With r2SCAN+rVV10, we obtain for 1T-Ta₂CS₂ an enthalpy of formation of -1.1 eV atom⁻¹.

With DFT-r2SCAN, we obtain for NiSn4 (Fddd) an enthalpy of formation of 0.0 eV atom⁻¹.

Calculations on CuPtZr₂ (P2₁/m) with DFT-r2SCAN yield a G of 42.1 GPa, a Young modulus of 115 GPa, a transverse contraction ratio of 0.37, a volumetric mass density of 9.96 g/cm^3, a bulk modulus of 146 GPa and an elastic anisotropy index Aᵁ of 4.6.

With DFT-r2SCAN, we obtain for Sc₂O₂Te (I4/mmm) a static ε_r of 54.

Calculations on KNaOsBr6 (P-31c) with r2SCAN+rVV10 yield a formation energy relative to the convex hull of 64 meV/atom, an atomisation energy per atom of 3.09 eV atom⁻¹, a volumetric mass density of 4.22 g/cm^3 and a formation enthalpy with spin-orbit coupling of -0.927 eV atom⁻¹.

Calculations on positive charge carriers (holes) in CaSrF₄ (R3̄m) with r2SCAN + SOC yield a 300 K Seebeck coefficient when doped to 1e+18 carriers per cubic centimeter of 764 μV/K, a 300 K Seebeck coefficient when doped to 1e+19 carriers per cubic centimeter of 566 μV/K, a 300 K Seebeck coefficient when doped to 1e+20 carriers per cubic centimeter of 368 μV/K and a 300 K Seebeck coefficient when doped to 1e+21 carriers per cubic centimeter of 179 μV/K.

Calculations on TaGaO₄ (Cmmm) with DFT-r2SCAN yield a Pugh's ratio B/G of 1.98, a speed of sound (longitudinal) of 6.76 km s⁻¹, a transverse speed of sound of 3.71 km s⁻¹, a Debye sound velocity v_D of 4.14 km s⁻¹, a Debye temperature (Θ_D) of 556 K and a κ_L,min of 1.6 W m⁻¹ K⁻¹.

With DFT-r2SCAN, we obtain for Pd₃Sr₂O₈ (R3̄m) (at 300 K) an intragrain lattice thermal conductivity along a for a grain size of 100 nm of 12 W m⁻¹ K⁻¹, a grain-interior phonon thermal conductivity parallel to b at 100 nm grain size of 12 W m⁻¹ K⁻¹ and a lattice contribution to the thermal conductivity along c within one grain of size 100 nm of 7.2 W m⁻¹ K⁻¹.

Calculations on CuCa₂ (Pnma) with r2SCAN+rVV10 yield a first moment of the normalized calcium partial phonon density of states of 134 cm-1 and a first moment of the normalized copper partial phonon density of states of 118 cm-1.

Calculations on hydrogen at an interstitial site (Hᵢ) in SrBa₃Sb₂O₉ (P1̄) (in the growth that favours it most) with r2SCAN with HSE06 band edges yield a midgap formation energy of 0.38 eV.

With DFT-r2SCAN, we obtain for CuYCaTe₂S (Cmcm) a barycentre of the filled part of the Te 5p band referenced to the valence band edge E_v of -2.51 eV, a S 3p orbital occupancy per atom of 5.0 and a barycentre of the filled part of the S 3p band referenced to the valence band edge E_v of -3.81 eV.

With r2SCAN+U, we obtain for BaMn₃B₄O₁₂ (R32) a spontaneous magnetization of 0.61 T and a spin polarization P at the Fermi energy of 100 %.

Calculations on Hg2TeI2 (P212121) with r2SCAN+rVV10 yield a volume per atom of 39 Å3/atom.

Calculations on Zn₉Co₂Zr₃ (Immm) with r2SCAN + SOC yield a spin-only magnetisation of 0.11 T.

Calculations on CuYS₂ (P2/m) with DFT-r2SCAN yield a F_vib(50 K) of 35 meV/atom, a F_vib(100 K) of 31 meV/atom, a F_vib(200 K) of 14 meV/atom, a F_vib(298 K) of -14 meV/atom, a F_vib(600 K) of -141 meV/atom and a F_vib(1000 K) of -369 meV/atom.

With DFT-r2SCAN, we obtain for GaFeNb₄ (P4/mcc) a G of 94.0 GPa, a Young modulus of 239 GPa, a transverse contraction ratio of 0.27, a volumetric mass density of 8.29 g/cm^3, a bulk modulus of 174 GPa and an elastic anisotropy index Aᵁ of 0.05.